DFT results

formula, space group, case, functional, result
C14H12InN5O8, "Aea2, #41", "neutral vacancy on the N sublattice, 8b site (0.18, 0.04, 0.19), under N-rich conditions", r2SCAN+rVV10, defect formation energy (no ionic relaxation) 3.59 eV; variation of the total magnetic moment 1 μB
cubic HfO2, -, mobile electrons, r2SCAN + SOC, "Seebeck coefficient (1e+18 cm⁻³ doping, 300 K) -578 μV/K; Seebeck coefficient (1e+19 cm⁻³ doping, 300 K) -381 μV/K; Seebeck coefficient (1e+20 cm⁻³ doping, 300 K) -194 μV/K; Seebeck coefficient (1e+21 cm⁻³ doping, 300 K) -74 μV/K"
Cu3Au-type TiPt3, -, "Bi-for-Pt substitution, 1 out of 24", PBEsol, substitutional energy 3.66 eV
ordered Ta0.5Nb0.5Au, "Cmm2, #35", -, r2SCAN, real part of the relative permittivity at 633 nm -2.5; ε2 at 633 nm 22